DFT results

At the r²SCAN level, CuSn₂ intermetallic (space group Fm-3m) shows a Fermi-level density of states g(EF) in the presence of SOC of 0.36 per eV per atom.
At the PBEsol level, PtAg₅ intermetallic (space group P4/mmm) shows an intrinsic resistivity at 300 K of 2.8 μΩ·cm.